Calculations on NbNi6Cu5 (P2/m) with DFT-r2SCAN yield an interband part of Im ε(ω) at a photon energy of 3 eV of 13 and an interband part of Im ε(ω) at a photon energy of 5 eV of 7.1.